Calculated properties

Within HSE06, a random alloy of Lu0.125Bi0.875VO4 in I4_1/amd is found to have a gaps to the conduction edge at other points (Γ) of 4.21 eV.
A random alloy of MoSe1.727Te0.273 in R3m was studied in HSE06, where its gaps to the conduction edge at other points (near k = (0.33, 0.33, 0.25)) equals 1.50 eV.